Computed values

When F4̄3m zinc selenide (110)/P4̄m2 InGaP₂(100) [zincblende (110)], lattice match 3 is calculated with HSE06 (remark: this method missed its lab check), the valence offset (film less substrate) is -0.64 eV and the conduction offset (film less substrate) is -0.09 eV.